IrBiSb (space group P2_1/c); DFT (r2SCAN); average Ir Bader charge: -0.81 e; average Bi Bader charge: 0.40 e; average Sb Bader charge: 0.40 e
Sr2AgGe2Si (space group Fmmm); DFT (r2SCAN); average Sr Bader charge: 1.40 e; average Ag Bader charge: -0.61 e; average Ge Bader charge: -0.82 e; average Si Bader charge: -0.55 e
RaCeCuS3 (space group Cmcm); r2SCAN+rVV10; average Ra Bader charge: 1.52 e; average Ce Bader charge: 1.83 e; average Cu Bader charge: 0.40 e; average S Bader charge: -1.25 e
Sc5MgSb6 (space group C2/m); r2SCAN+rVV10; average Sc Bader charge: 1.58 e; average Mg Bader charge: 1.62 e; average Sb Bader charge: -1.59 e
Hf4Co4Ge7 (space group I4/mmm); DFT (r2SCAN); average Hf Bader charge: 1.44 e; average Co Bader charge: -0.30 e; average Ge Bader charge: -0.65 e
Ca3InN (space group Pm-3m); DFT (r2SCAN); average Ca Bader charge: 1.35 e; average In Bader charge: -1.99 e; average N Bader charge: -2.06 e
BaAu2In2 (space group Pnma); DFT (r2SCAN); average Ba Bader charge: 1.33 e; average Au Bader charge: -1.03 e; average In Bader charge: 0.37 e
Hf2TiC3 (space group Pnma); DFT (r2SCAN); average Hf Bader charge: 2.05 e; average Ti Bader charge: 1.80 e; average C Bader charge: -1.97 e